DFT results

With DFT-LDA, we obtain for ScGe₂SbTe₅ (P3m1, #156) a volume of the conventional unit cell (Z = 1) of 244.9 Å³ and a volume per atom of 27.21 Å³.

With DFT (r2SCAN), we obtain for La7ScNb24O72 (P1) a volume of the conventional unit cell (Z = 1) of 1456 Å³.

With DFT (PBE), we obtain for Na₅LiAs₂ (Pmmn, #59) a volume of the conventional unit cell of 380.2 Å³, a number of atoms in the cell of 16 and a volume per atom of 23.76 Å³.

With DFT-LDA, we obtain for RuS₂ (P6₃/mmc, #194) a volume of the conventional unit cell (Z = 2) of 99.26 Å³.

Calculations on RhTeCl (C2/m, #12) with rev-vdW-DF2 yield a volume of the conventional unit cell (Z = 4) of 276.3 Å³.

With DFT (r2SCAN), we obtain for Mg₂ZnO₃ (Cmc2₁, #36) a volume of the conventional unit cell of 283.3 Å³, a number of atoms in the cell of 24 and a volume per atom of 11.80 Å³.

With OFR2, we obtain for Sr₄SnSe₅ (R3̄m, #166) a volume of the conventional unit cell (hexagonal axes) of 880.2 Å³, a number of formula units Z of 3 and a volume per atom of 29.34 Å³.

With DFT (r2SCAN), we obtain for Ag₂ZnSiS₂Te₂ (Fmm2, #42) a volume of the conventional unit cell of 806.3 Å³ and a number of formula units Z of 4.

With DFT (PBEsol), we obtain for HfMoCSi (R3m, #160) a volume of the conventional unit cell (hexagonal axes) of 167.6 Å³, a number of atoms in the cell of 12 and a volume per atom of 13.96 Å³.

Calculations on B27 TiSi with DFT (PBE) yield a volume of the conventional unit cell (Z = 4) of 119.3 Å³.

Calculations on Sc₈Ru (P6̄2m, #189) with DFT (PBEsol) yield a volume of the conventional unit cell (Z = 1) of 195.8 Å³.

Calculations on Gd₃CBr₅ (P1̄, #2) with r²SCAN+rVV10 yield a volume of the conventional unit cell (18 atoms) of 507.2 Å³ and a volume per atom of 28.18 Å³.

With DFT-LDA, we obtain for monoclinic Ag₂Te a volume of the conventional unit cell (12 atoms) of 258.3 Å³.

With EAM (force field), we obtain for Ni₃CuAl₆ (P3m1, #156) a volume of the conventional unit cell of 158.0 Å³ and a number of atoms in the cell of 10.

Calculations on CdZn₄O₅ (R3m, #160) with DFT (r2SCAN) yield a volume of the conventional unit cell (hexagonal axes) of 377.7 Å³ and a number of atoms in the cell of 30.

With SevenNet-l3i5 (machine-learned potential), we obtain for ErSH (P6̄m2, #187) a volume of the conventional unit cell (3 atoms) of 44.25 Å³.

With PET-MAD-S 1.6 (machine-learned potential), we obtain for Ba₄Bi₂PN (Amm2, #38) a volume of the conventional unit cell (Z = 2) of 568.5 Å³.

Calculations on AlZrC₂ (R3̄m, #166) with DFT (PBE) yield a volume of the conventional unit cell (hexagonal axes) of 138.7 Å³ and a number of formula units Z of 3.

With MACE-MPA-0 (machine-learned potential), we obtain for Au5Ag2 (C2/c) a volume of the conventional unit cell of 505.0 Å³ and a number of atoms in the cell of 28.

With DFT (PBEsol), we obtain for MgGeSe₃ (R3̄, #148) a volume of the conventional unit cell (hexagonal axes, Z = 6) of 667.0 Å³.

Calculations on Ta6CN2 (P-31m) with DFT (r2SCAN) yield a volume of the conventional unit cell (Z = 1) of 121.0 Å³ and a volume per atom of 13.44 Å³.

With DFT (PBEsol), we obtain for Al₇PAs₂Sb₄ (R3m, #160) a volume of the conventional unit cell (hexagonal axes) of 1096 Å³ and a number of atoms in the cell of 42.

With SevenNet-l3i5 (machine-learned potential), we obtain for SrRuOsO₆ (P312, #149) a volume of the conventional unit cell (9 atoms) of 128.0 Å³.

With r²SCAN+rVV10, we obtain for BaGaSn (P3m1, #156) a volume of the conventional unit cell (Z = 1) of 94.23 Å³.